Computed values

| Crystal | Space group | Method | Result |
|---|---|---|---|
| CuWO4 | P2_1/c, monoclinic | r2SCAN+U | unit cell volume 713.3 Å³; number of atoms in the cell 48 |
| HgWO3F2 | P21/m | r²SCAN | cell volume V 214.1 Å³; number of formula units Z 2 |
| Sr3Hg6Cd5Te2 | R-3m, rhombohedral | r2SCAN+rVV10 | conventional cell volume (hexagonal axes, 48 atoms) 1308 Å³ |
| Sr2Cu6Zn3 | R-3c, rhombohedral | r²SCAN | volume of the unit cell (hexagonal axes) 1131 Å³; number of formula units Z 6 |
| GaAlSb2 | P3m1, trigonal | PET-MAD-S 1.6 (machine-learned potential) | conventional cell volume 350.7 Å³; number of formula units Z 3; volume per atom 29.23 Å³ |
| W6PtPd | P4/mmm, tetragonal | PET-OMat-S (machine-learned potential) | cell volume 126.8 Å³; number of formula units Z 1 |
| Na3VTe4 | R3m, rhombohedral | r²SCAN | unit-cell volume (hexagonal axes) 743.4 Å³; number of formula units Z 3 |
| ZnSe | Fm-3m | GGA-PBEsol | cell volume 146.7 Å³; number of formula units Z 4 |
| SrCaAsBr | P4/mmm, tetragonal | GGA-PBEsol | volume of the unit cell 113.8 Å³; number of atoms in the cell 4; volume per atom 28.44 Å³ |
| Cd2N | Pbcn, orthorhombic | GGA-PBEsol | unit-cell volume 198.0 Å³; number of atoms in the cell 12; volume per atom 16.50 Å³ |
| SiPBr | Pmn2_1, orthorhombic | r2SCAN+rVV10 | cell volume V (Z = 2) 145.1 Å³; volume per atom 24.19 Å³ |
| AlB2N3 | I-4m2, tetragonal | GGA-PBEsol | unit cell volume (Z = 2) 87.31 Å³; volume per atom 7.276 Å³ |